| compound | space group | theory | result |
|---|---|---|---|
| IrBi3 intermetallic | Im-3 | r²SCAN+rVV10 | states at the Fermi level per eV per atom of its element (Ir 5d) 0.022; states at the Fermi level per eV per atom of its element (Bi 6s) 0.002; states at the Fermi level per eV per atom of its element (Bi 6p) 0.046 |
| YMgAl intermetallic | P6_3/mmc | r2SCAN | states at the Fermi level per eV per atom of its element (Y 4d) 0.45; states at the Fermi level per eV per atom of its element (Al 3p) 0.24 |
| Sr2AgIn4Ga3 intermetallic | P-4m2 | r2SCAN | states at the Fermi level per eV per atom of its element (Sr 4d) 0.25; states at the Fermi level per eV per atom of its element (Ag 4d) 0.054; states at the Fermi level per eV per atom of its element (In 5s) 0.050; states at the Fermi level per eV per atom of its element (In 5p) 0.25; states at the Fermi level per eV per atom of its element (Ga 4s) 0.024; states at the Fermi level per eV per atom of its element (Ga 4p) 0.22 |
| Y3IrPd2 intermetallic | Cmmm | r2SCAN | states at the Fermi level per eV per atom of its element (Y 4d) 0.52; states at the Fermi level per eV per atom of its element (Ir 5d) 0.39; states at the Fermi level per eV per atom of its element (Pd 4d) 0.17 |
| Fe2IrPt9 intermetallic | P4/mmm | r2SCAN | states at the Fermi level per eV per atom of its element (Fe 3d) 0.44; states at the Fermi level per eV per atom of its element (Ir 5d) 1.58; states at the Fermi level per eV per atom of its element (Pt 5d) 0.87 |
| HfNbV4 | F-43m | r2SCAN | states at the Fermi level per eV per atom of its element (Hf 5d) 1.08; states at the Fermi level per eV per atom of its element (Nb 4d) 0.88; states at the Fermi level per eV per atom of its element (V 3d) 1.36 |
| ZrInBi intermetallic | P4/nmm | r²SCAN+rVV10 | states at the Fermi level per eV per atom of its element (Zr 4d) 0.60; states at the Fermi level per eV per atom of its element (In 5s) 0.089; states at the Fermi level per eV per atom of its element (In 5p) 0.36; states at the Fermi level per eV per atom of its element (Bi 6s) 0.039; states at the Fermi level per eV per atom of its element (Bi 6p) 0.15 |
| LaPt2CuGa intermetallic | I-4m2 | r2SCAN | states at the Fermi level per eV per atom of its element (La 5d) 0.44; states at the Fermi level per eV per atom of its element (La 4f) 0.082; states at the Fermi level per eV per atom of its element (Pt 5d) 0.27; states at the Fermi level per eV per atom of its element (Cu 3d) 0.13; states at the Fermi level per eV per atom of its element (Ga 4s) 0.080; states at the Fermi level per eV per atom of its element (Ga 4p) 0.50 |